DFT results

1. LaBi3Te6 (space group P21/m): r2SCAN+rVV10 elastic stiffness constant C11 65.3 GPa, elastic stiffness constant C12 24.2 GPa, elastic stiffness constant C13 21.1 GPa, elastic stiffness constant C22 64.6 GPa, elastic stiffness constant C23 19.1 GPa, elastic stiffness constant C33 44.8 GPa
2. aluminum cadmium indium oxide AlCdInO4 (space group #160): DFT (PBEsol) (remark: without LO-TO splitting) highest optical phonon frequency at Γ 672 1/cm
3. silver titanium sulfide Ag3TiS4 (space group #121): DFT (r2SCAN) ε_2 at 3 eV excluding the intraband (Drude) term 9.3, ε_2 at 5 eV excluding the intraband (Drude) term 2.2
4. rocksalt manganese(II) oxide (space group #225), temperature: 300: Boltzmann equation in the hybrid HSE06 mode-averaged relative phonon linewidth ⟨Γ/ω⟩ (HSE06 + BTE, 300 K) 4.60 %, off-diagonal fraction κ_OD/κ_L at room temperature from phonon Boltzmann transport at the HSE06 level 3.00 %
5. La-Cu-Al compound LaCu9Al4 (space group #140): DFT (r2SCAN) average volume of lanthanum atoms by Bader partitioning 21.9 Å³, average volume of copper atoms by Bader partitioning 15.8 Å³, average volume of aluminum atoms by Bader partitioning 8.8 Å³
6. La-Au-Zn-Al compound LaAu4ZnAl2 (space group #166): DFT (r2SCAN) volume 19.3 A^3/atom
7. Sr3Ag2Ge3 (space group Cmcm): DFT (r2SCAN) reflectance at 450 nm 43 %, reflectance at 550 nm 47 %, reflectance at 633 nm 44 %, reflectance at 650 nm 43 %
8. Ba-Au compound Ba5Au3 (space group #140): DFT (r2SCAN) ΔE_f -0.59 eV/atom
9. Ta-Ni-Au compound TaNiAu2 (space group #99): DFT (r2SCAN) CIE L* 82, CIELAB a* 2, b* 15, CIELAB chroma 16
10. Mo-Pd-Pt compound MoPdPt (space group #67), superlattice, 2/2 stacking: SG4 electronic DOS in a window of about ±0.4 eV centered on the Fermi energy 0.735 states/eV per atom
11. magnesium zinc sulfide MgZnS2 (space group #160), positive charge carriers (holes): r2SCAN + SOC S at carrier concentration 1e+18 cm⁻³ and T = 600 K 720 μV/K, S at carrier concentration 1e+19 cm⁻³ and T = 600 K 522 μV/K, S at carrier concentration 1e+20 cm⁻³ and T = 600 K 328 μV/K, S at carrier concentration 1e+21 cm⁻³ and T = 600 K 152 μV/K
12. zinc sulfide (space group #156): hybrid DFT (HSE06) ion-clamped dielectric constant 5.14, refractive index 2.27, optical birefringence 0.004, normal-incidence reflectivity from ε_∞ 0.150, electronic polarizability volume 5.42 Å³ per formula unit; vs expt.: ZnS (phase not stated): electronic permittivity 5.07 (square of refractive index, labelled sodium D line), refractive index 2.37 (bulk value); ZnS (wurtzite, P63mc): size of the birefringence 0.004 (single crystal, at 1400 nm)